{"formula": "UPu₂S₄", "sg": "Pbam", "xc": "DFT-r2SCAN", "formation enthalpy [eV atom⁻¹]": -2.03}
{"formula": "Pb₄SnS₅", "sg": "R3̄m", "xc": "DFT-PBEsol", "formation enthalpy [eV atom⁻¹]": -0.53}
{"formula": "Y₂Zn₂Te", "sg": "P6̄m2", "xc": "r²SCAN+rVV10", "formation enthalpy [eV atom⁻¹]": -0.92}
{"formula": "YAcNpO6", "sg": "P-31c", "xc": "DFT-r2SCAN", "formation enthalpy [eV atom⁻¹]": -3.51}